Computed values

Compound	Space group	Theory	Result
TlScS2	P63/mmc	PBE	unit-cell volume 188.2 Å³; number of atoms in the cell 8; volume per atom 23.52 Å³
ScLiS<sub>2</sub>	R-3m	PET-OMat-S (machine-learned potential)	unit cell volume (hexagonal axes, 12 atoms) 216.0 Å³; volume per atom 18.00 Å³